Fe13Ge2 (11-2) [#2] | PBEsol | surface energy γ 2.49 J/m²
a-HfO2 covered by crystalline Ti3AlN4, interfacial oxygen 2 nm⁻² | r²SCAN (remark: a learned potential made the glass) | work function of the separated electrode 4.614 eV | unrelaxed work of separation 3.327 J/m²
LaRuC2 [Cmcm] | PET-OMat-S (machine-learned potential) | polycrystalline shear modulus in the Voigt-Reuss-Hill approximation 65.86 GPa | polycrystalline Young's modulus (Hill) 170.8 GPa | VRH Poisson's ratio 0.297 | longitudinal wave speed cL in a polycrystal 5.492 km s⁻¹ | S-wave velocity of the polycrystalline material 2.952 km s⁻¹ | θD^el 402.4 K
BiCdCl6In [#163] | r²SCAN+rVV10 | EFG Vzz (In) -0.138 ×10²¹ V/m² | asymmetry parameter η of the In EFG tensor 0.00 | size of the In NMR quadrupolar coupling CQ 2.57 MHz | highest ν_NQR(In) 0.428 MHz | EFG Vzz (Cl) -8.78 ×10²¹ V/m² | asymmetry parameter η of the Cl EFG tensor 0.50
Ag3Bi [P63/mmc] | r²SCAN | ε2 at 0.5 eV excluding the intraband (Drude) term 64 | ε2 at 0.75 eV excluding the intraband (Drude) term 55 | ε2 at 1 eV excluding the intraband (Drude) term 57 | ε2 at 1.25 eV excluding the intraband (Drude) term 40 | ε2 at 1.5 eV excluding the intraband (Drude) term 24 | ε2 at 2 eV excluding the intraband (Drude) term 19
PdPt2Sr6 [#162] | r²SCAN | density of states at the Fermi energy 0.47 per eV per atom
GaRhO3 [R-3], (0001) surface, ending in Ga over 3 O, from the bulk band edges | r²SCAN | surface ionization potential 5.69 eV
Ga2InS3Sc6 [#12] | r²SCAN | volume 19.8 A^3/atom
Co2O8SrV2 [#110] | r²SCAN+U | energy above the hull (EAH) 0.0 meV/atom | mass density 4.55 g/cm³
AuI7Pb2 [#2] | r²SCAN with spin–orbit coupling (remark: The undoped crystal's own electrons and holes change the coefficient by 10 μV/K or more up to 10¹⁸ per cm³ at 600 K and up to 10¹⁹ at 900 K, and the second set's often at heavier doping and lower temperature too. Those values, of which some even have their sign reversed, hang on the gap, and on giving electrons and holes the same relaxation time. r2SCAN usually makes a gap too narrow. HSE06 gives these bands a gap of 1.29 eV) | intrinsic conductivity per unit relaxation time (σ/τ) along the best-conducting principal axis at T = 600 K 0.0087 ×10¹⁸ per Ω m s | intrinsic conductivity per unit relaxation time (σ/τ) along the best-conducting principal axis at T = 900 K 0.23 ×10¹⁸ per Ω m s | second-largest principal value of intrinsic σ/τ at 600 K 0.0012 ×10¹⁸ per Ω m s | second-largest principal value of intrinsic σ/τ at 900 K 0.029 ×10¹⁸ per Ω m s | undoped σ/τ along the least conducting axis at 600 K 0.00089 ×10¹⁸ per Ω m s | undoped σ/τ along the least conducting axis at 900 K 0.024 ×10¹⁸ per Ω m s
BeGeN2 [I-42d] | r²SCAN | wavenumber of the most intense infrared band 687 cm^-1 | integrated molar absorption coefficient of the strongest IR band 1303 km/mol | infrared intensity sum 3880 km/mol | highest polar LO phonon frequency 924 cm^-1
Sr2NiCu3Sb4 [P-4m2] | r²SCAN | λ at the reflectance dip 620 nm | reflectance R(λ_dip) 34 %